Simulation summary

With r2SCAN, we obtain for SrPdPt2 (R-3m) a resistivity–mean free path product along the worst axis of 58.7 ×10⁻¹⁶ Ω m².
Calculations on CaSb2F8 (C2/m) with HSE06 yield a calculated bandgap energy of 5.8 eV.
With r2SCAN, we obtain for C1 Ti1 V2 (No. 63) a spectral position of the reflectivity minimum of 410 nm and a reflectivity at the bottom of the spectral dip of 50 %.
Calculations on Sc3AgC (Imma) with r2SCAN yield a formation energy per atom of -0.5 eV atom⁻¹.